compound, space group, system, theory, remark, result, experiment
Ti3VMo, "P2_1/m, monoclinic", -, DFT-r2SCAN, -, g(EF) 0.97 per eV per atom, -
SnB4O7, "Pmn2_1, orthorhombic", antimony substituting for tin, r2SCAN with HSE06 band edges, further charges may be stable, PL band width W(300 K) for hole capture by the 0 state 0.74 eV, -
ScPd2Sb, "Fm-3m, cubic", -, DFT-r2SCAN, -, DOS within ~0.2 eV of EF 0.307 states/eV per atom; mean Fermi velocity ⟨vF⟩ 4.856 10⁵ m/s, -
La5YMg4, P4/mmm, -, DFT-r2SCAN, -, μ0M 0.026 T; spin polarisation at the Fermi level 4 %, -
UCrC2, "Pnma, orthorhombic", -, DFT-r2SCAN, "With all its spins parallel, the crystal lies 56 meV per spin above this order in r2SCAN, which is far less than in the model. So its spins don't follow the model, and none of these values can be relied on", critical temperature for antiferromagnetic order 296 K; mean-field estimate of the ordering temperature 486 K; Curie–Weiss temperature -525 K; bandwidth of the spin-wave dispersion 232 meV; maximum magnon propagation speed 72 km/s, -
ordered ZnSn0.5Ge0.5P2, "I-4, tetragonal", valence-band holes, HSE06 + SOC, -, maximum S²σ/τ at 300 K 15 ×10¹⁰ W/(m K² s); maximum S²σ/τ at 600 K 43 ×10¹⁰ W/(m K² s); maximum S²σ/τ at 900 K 76 ×10¹⁰ W/(m K² s), -
InTaO3, "C2/m, monoclinic", valence-band holes, HSE06 + SOC, -, maximum S²σ/τ at 300 K 15 ×10¹⁰ W/(m K² s); maximum S²σ/τ at 600 K 24 ×10¹⁰ W/(m K² s); maximum S²σ/τ at 900 K 28 ×10¹⁰ W/(m K² s), -
KBeInI4, "P2_1/m, monoclinic", -, r2SCAN+rVV10, -, K-site Vzz -1.01 ×10²¹ V/m²; (Vxx − Vyy)/Vzz at the K site 0.62; absolute value of the nuclear quadrupole coupling constant of potassium 1.47 MHz; highest-frequency K NQR line 0.782 MHz; Be-site Vzz -0.054 ×10²¹ V/m²; (Vxx − Vyy)/Vzz at the Be site 0.30, -
MnHfF6, "R-3, rhombohedral", -, r2SCAN+U, -, energy above the ground-state hull 0.0 meV atom⁻¹; theoretical density 4.45 g/cm³; ΔHf (incl. SOC) -3.665 eV atom⁻¹, "MnHfF6 (Fm-3m): density 4.25 g/cm³ (X-ray density, X-ray powder diffraction)"
Fm-3m Li2O(111) on P63/mmc LiNbO2(0001), -, -, r2SCAN+rVV10 with HSE06 band edges, -, valence band offset ΔEv (positive if lower in LiNbO2) -2.50 eV; conduction band offset ΔEc (positive if lower in LiNbO2) 1.80 eV, -
Zr8C4O, P-4m2, +1.5% biaxial strain in the (001) plane, WC, -, DOS within ~0.4 eV of EF 0.563 states/eV per atom, -
Nb8Au, "I4/mmm, tetragonal", -, DFT-r2SCAN, -, G 49.0 GPa; E-modulus 135 GPa; Poisson's ratio ν 0.38; theoretical density 9.67 g/cm³; inverse volume compressibility 183 GPa; universal elastic anisotropy index 0.09, -
Gd2Re2C3, "C2/m, monoclinic", -, DFT-r2SCAN, -, (ρλ)_max (worst transport axis) 42.2 ×10⁻¹⁶ Ω m², -
ScZr6In, "P-6m2, hexagonal", -, DFT-r2SCAN, -, NN Zr–Zr separation 3.13 Å; Zr–In nearest-neighbor distance 3.16 Å; Sc–Zr nearest-neighbor distance 3.17 Å, -
KCu2Cl4, Fddd, -, DFT-r2SCAN, -, Curie temperature 49 K; mean-field estimate of the ordering temperature 74 K; Curie–Weiss temperature 74 K; bandwidth of the spin-wave dispersion 121 meV, -
amorphous 95.8HfO2–4.2Al2O3 (mol%), -, -, r2SCAN+rVV10, a learned potential made the glass, harmonic heat capacity at 100 K 0.116 kJ/(kg K); harmonic heat capacity at 150 K 0.173 kJ/(kg K); harmonic heat capacity at 200 K 0.219 kJ/(kg K); harmonic heat capacity at 250 K 0.254 kJ/(kg K); harmonic heat capacity at 300 K 0.280 kJ/(kg K); harmonic heat capacity at 400 K 0.313 kJ/(kg K), -
HfTiAg4, P4/mmm, -, DFT-r2SCAN, -, Hf-site Vzz 10.6 ×10²¹ V/m²; (Vxx − Vyy)/Vzz at the Hf site 0.00; absolute value of the nuclear quadrupole coupling constant of hafnium 862 MHz; highest-frequency Hf NQR line 185 MHz; Ti-site Vzz 2.57 ×10²¹ V/m²; (Vxx − Vyy)/Vzz at the Ti site 0.00, -
In3NpCl7, "Cm, monoclinic", -, r2SCAN+U, -, chlorine 3p occupation number per atom 5.3; VBM-referenced center of mass of the occupied Cl 3p partial DOS -2.83 eV, -
Cu2InBSe4, "I-4, tetragonal", -, DFT-r2SCAN, -, phonon cutoff frequency 547 cm^-1; maximum longitudinal phonon frequency at the Gamma point 531 cm^-1; average phonon frequency ⟨ω⟩ 192 cm^-1; θD (from mean phonon frequency) 369 K; widest gap in the phonon density of states 254 cm^-1; phonon zero-point energy EZP 35.8 meV atom⁻¹, -
Ga5AlP4As2, "P3m1, trigonal", -2% strain applied along the [11-20] axis, GFN1-xTB (tight binding), -, lowest ω_opt(Γ) (< 0 if imaginary) 32.82 cm^-1, -
Ca2NiCoN2, "P4_2/mnm, tetragonal", -, DFT-r2SCAN, -, Ca-site Vzz -2.53 ×10²¹ V/m²; (Vxx − Vyy)/Vzz at the Ca site 0.00; absolute value of the nuclear quadrupole coupling constant of calcium 2.50 MHz; highest-frequency Ca NQR line 0.535 MHz; Ni-site Vzz -3.12 ×10²¹ V/m²; (Vxx − Vyy)/Vzz at the Ni site 0.35, -
Nd7S6Cl9, "P2/c, monoclinic", "(100) facet, outermost layer a half layer of Cl, subsurface Cl and Nd, from the bulk band edges", r2SCAN+rVV10, 4f levels left out, E_vac − E_VBM 5.46 eV, -
VMo2NbS8, "Cm, monoclinic", "neutral interstitial hydrogen, 24-atom cell, chemical potentials of the pure elements", vdW-DF-C09, doubtful: it includes the strain energy of another functional's geometry, energy of formation -0.41 eV, -
Sr5Ge2P6, "Pbam, orthorhombic", -, r2SCAN+rVV10, -, g(EF) 0.022 per eV per atom, -